DFT results

CaBr₂·4H₂O in P-1, no. 2 by r²SCAN+rVV10 -> ∂E_g/∂p 124 meV/GPa, computed volume deformation potential of the band gap a_V -3.36 eV, computed hydrostatic deformation potential of the lowest direct gap (dE/d ln V) -3.36 eV, bulk modulus B 27.1 GPa
Mg₃Hf₂ZrN₆ in C2/m, no. 12, T/K = 300 by r2SCAN -> median phonon MFP for thermal transport 80 nm, median group velocity of heat-carrying phonons 4.1 km/s, median τ_ph (heat carriers) 18 ps
YSc2NiCu2Al3 in Amm2 by r2SCAN -> 44 component of the elastic stiffness tensor in Voigt notation 46.0 GPa, 55 component of the elastic stiffness tensor in Voigt notation 79.5 GPa, 66 component of the elastic stiffness tensor in Voigt notation 59.7 GPa
Ti₃TaN₂ in Cmcm, no. 63 by r²SCAN+DMFT at 600 K -> magnetic-ion share of the DMFT DOS at the gap edge where that share is smaller (0 if gapless or if a wide band sets the gap) 0.00 %
L12 NbRu₃, neutral Nb vacancy, Nb-rich regime by r2SCAN -> defect formation energy without geometry optimisation 4.86 eV
YPd₃/6H-SiC (000-1) by r2SCAN -> interfacial energy per unit area (γ_int) 1.10 J m-2
anatase TiO₂ in I4₁/amd, no. 141, Y–Nb defect pair (Y_Ti–Nb_Ti) by HSE06 -> pairing energy (Nb_Ti[+] + Y_Ti[0] -> (Nb_Ti–Y_Ti)[+], > 0 is attractive) 0.03 eV, pairing energy (Nb_Ti[+] + Y_Ti[-] -> (Nb_Ti–Y_Ti)[0], > 0 is attractive) 0.09 eV
BaV₂O₆ in C222, no. 21 by HSE06 -> computed direct gap E_g^dir 4.40 eV, computed band-gap energy (incl. SOC) 4.34 eV